Calculated properties

In2GaPAs2 [Immm] by PET-OMat-S (machine-learned potential) => cell volume (Z = 2) 259.3 Å³
W2SSe3 [P3m1] by GFN1-xTB (tight binding) => cell volume V 109.9 Å³, number of formula units Z 1
AuCo4GaS8 [F-43m] by PET-OMat-S (machine-learned potential) => unit cell volume 913.3 Å³, number of formula units Z 4
ZrNb3Si4 [Pmmm] by PBEsol => volume of the conventional unit cell 127.3 Å³, number of formula units Z 1
Mg4Zn4SeTe7 [Pmm2] by r²SCAN => conventional cell volume 484.3 Å³, number of atoms in the cell 16, volume per atom 30.27 Å³
WO2 [P21/c] by PBE => cell volume V 122.3 Å³, number of formula units Z 4, volume per atom 10.19 Å³
CoPdGe2 [P21] by LDA => unit-cell volume 108.1 Å³, number of formula units Z 2
Zr3NbAl2C2 [P3m1] by PET-OMat-S (machine-learned potential) => volume of the conventional unit cell 133.5 Å³, number of atoms in the cell 8